First-principles data

With r2SCAN+rVV10, we obtain for rhombohedral Na4La3CeS8 (R-3m) a phonon entropy at 50 K of 51 J/(mol K), a phonon entropy at 100 K of 174 J/(mol K), a phonon entropy at 200 K of 389 J/(mol K), a phonon entropy at 298 K of 534 J/(mol K), a phonon entropy at 600 K of 805 J/(mol K) and a phonon entropy at 1000 K of 1006 J/(mol K). With r²SCAN, we obtain for monoclinic yttrium polyphosphate (YP3O9) (Cc) a phonon entropy at 50 K of 22 J/(mol K), a phonon entropy at 100 K of 65 J/(mol K), a phonon entropy at 200 K of 150 J/(mol K), a phonon entropy at 298 K of 221 J/(mol K), a phonon entropy at 600 K of 390 J/(mol K) and a phonon entropy at 1000 K of 538 J/(mol K). With r²SCAN, we obtain for TiMn2 Laves phase a phonon entropy at 50 K of 3.0 J/(mol K), a phonon entropy at 100 K of 18.6 J/(mol K), a phonon entropy at 200 K of 53.7 J/(mol K), a phonon entropy at 298 K of 79.8 J/(mol K), a phonon entropy at 600 K of 129.6 J/(mol K) and a phonon entropy at 1000 K of 167.4 J/(mol K). Calculations on cubic V3Ga2N (P4_132) with r²SCAN yield a phonon entropy at 50 K of 4.8 J/(mol K), a phonon entropy at 100 K of 30.0 J/(mol K), a phonon entropy at 200 K of 89.4 J/(mol K), a phonon entropy at 298 K of 136.8 J/(mol K), a phonon entropy at 600 K of 232.2 J/(mol K) and a phonon entropy at 1000 K of 306.6 J/(mol K). Calculations on Pt(NO3)2 (P21/c) with r2SCAN+rVV10 yield a phonon entropy at 50 K of 16.2 J/(mol K), a phonon entropy at 100 K of 47.7 J/(mol K), a phonon entropy at 200 K of 106.2 J/(mol K), a phonon entropy at 298 K of 153.9 J/(mol K), a phonon entropy at 600 K of 265.5 J/(mol K) and a phonon entropy at 1000 K of 366.3 J/(mol K). Calculations on rhombohedral Ba2PrSbO6 (R-3) with r²SCAN yield a phonon entropy at 50 K of 29 J/(mol K), a phonon entropy at 100 K of 88 J/(mol K), a phonon entropy at 200 K of 189 J/(mol K), a phonon entropy at 298 K of 265 J/(mol K), a phonon entropy at 600 K of 422 J/(mol K) and a phonon entropy at 1000 K of 545 J/(mol K). With r²SCAN, we obtain for cubic Hg3S2F2 (I2_13) a phonon entropy at 50 K of 66.5 J/(mol K), a phonon entropy at 100 K of 135.1 J/(mol K), a phonon entropy at 200 K of 230.3 J/(mol K), a phonon entropy at 298 K of 294.0 J/(mol K), a phonon entropy at 600 K of 412.3 J/(mol K) and a phonon entropy at 1000 K of 500.5 J/(mol K). Calculations on monoclinic Li4RhSbO6 (C2) with r²SCAN yield a phonon entropy at 50 K of 7 J/(mol K), a phonon entropy at 100 K of 35 J/(mol K), a phonon entropy at 200 K of 119 J/(mol K), a phonon entropy at 298 K of 198 J/(mol K), a phonon entropy at 600 K of 378 J/(mol K) and a phonon entropy at 1000 K of 523 J/(mol K). With r²SCAN, we obtain for tetragonal CuMgO2 (I4_1/amd) a phonon entropy at 50 K of 2.4 J/(mol K), a phonon entropy at 100 K of 12.8 J/(mol K), a phonon entropy at 200 K of 42.4 J/(mol K), a phonon entropy at 298 K of 70.4 J/(mol K), a phonon entropy at 600 K of 130.8 J/(mol K) and a phonon entropy at 1000 K of 179.6 J/(mol K). With r2SCAN+rVV10, we obtain for MgZrCl6 (P-31c) a phonon entropy at 50 K of 33.6 J/(mol K), a phonon entropy at 100 K of 93.6 J/(mol K), a phonon entropy at 200 K of 193.6 J/(mol K), a phonon entropy at 298 K of 264.0 J/(mol K), a phonon entropy at 600 K of 397.6 J/(mol K) and a phonon entropy at 1000 K of 497.6 J/(mol K). With r²SCAN, we obtain for perovskite LuGaO3 (Pnma) a phonon entropy at 50 K of 7.0 J/(mol K), a phonon entropy at 100 K of 25.0 J/(mol K), a phonon entropy at 200 K of 65.0 J/(mol K), a phonon entropy at 298 K of 100.0 J/(mol K), a phonon entropy at 600 K of 176.0 J/(mol K) and a phonon entropy at 1000 K of 237.0 J/(mol K). With r²SCAN, we obtain for NiCo4S8 (F-43m) a phonon entropy at 50 K of 17 J/(mol K), a phonon entropy at 100 K of 73 J/(mol K), a phonon entropy at 200 K of 207 J/(mol K), a phonon entropy at 298 K of 313 J/(mol K), a phonon entropy at 600 K of 525 J/(mol K) and a phonon entropy at 1000 K of 686 J/(mol K). With r2SCAN+rVV10, we obtain for BaMgSbF (P4/nmm) a phonon entropy at 50 K of 18.4 J/(mol K), a phonon entropy at 100 K of 52.4 J/(mol K), a phonon entropy at 200 K of 106.8 J/(mol K), a phonon entropy at 298 K of 143.2 J/(mol K), a phonon entropy at 600 K of 210.8 J/(mol K) and a phonon entropy at 1000 K of 261.2 J/(mol K). Calculations on ZrSe2S (P21/m) with r2SCAN+rVV10 yield a phonon entropy at 50 K of 13.2 J/(mol K), a phonon entropy at 100 K of 42.8 J/(mol K), a phonon entropy at 200 K of 93.6 J/(mol K), a phonon entropy at 298 K of 129.2 J/(mol K), a phonon entropy at 600 K of 196.0 J/(mol K) and a phonon entropy at 1000 K of 246.4 J/(mol K). With r2SCAN+U, we obtain for orthorhombic NiCoGeO4 (Imma) a phonon entropy at 50 K of 4.2 J/(mol K), a phonon entropy at 100 K of 22.4 J/(mol K), a phonon entropy at 200 K of 72.8 J/(mol K), a phonon entropy at 298 K of 119.7 J/(mol K), a phonon entropy at 600 K of 223.3 J/(mol K) and a phonon entropy at 1000 K of 308.0 J/(mol K). With r²SCAN, we obtain for monoclinic BaW2TeO9 (P2_1) a phonon entropy at 50 K of 35 J/(mol K), a phonon entropy at 100 K of 96 J/(mol K), a phonon entropy at 200 K of 207 J/(mol K), a phonon entropy at 298 K of 295 J/(mol K), a phonon entropy at 600 K of 486 J/(mol K) and a phonon entropy at 1000 K of 642 J/(mol K).